K2PdP2 (space group Cmcm) | r²SCAN+rVV10 | computed lowest direct bandgap 1.16 eV